crystal	space group	functional	result
Pt2Si	I4/mmm	a learned potential, quasi-harmonic to first order, at constant pressure, without any electrons' part, on a structure that the potential relaxed and DFT didn't	heat capacity at constant pressure at 300 K by a learned potential 69.3 J/(mol K)
tetragonal Pt3Ti2Mg	P4/mmm	r²SCAN	energy above hull 10 meV/atom; cohesive energy 5.66 eV/atom; states at Fermi level 0.44 per eV per atom; unenhanced Sommerfeld coefficient 6.24 mJ/(mol K²); density 12.65 g/cm³; formation energy with spin-orbit coupling -0.955 eV/atom
rhombohedral SnNi6Ca2C	R-3m	PBEsol+DMFT	electronic heat capacity coefficient γ 17.17 mJ/(mol K²)
orthorhombic Cu2Hf3Ge3	Cmcm	r²SCAN	energy above hull 27 meV/atom; cohesive energy 5.37 eV/atom; states at Fermi level 0.43 per eV per atom; unenhanced Sommerfeld coefficient 8.16 mJ/(mol K²); density 11.18 g/cm³; formation energy with spin-orbit coupling -0.556 eV/atom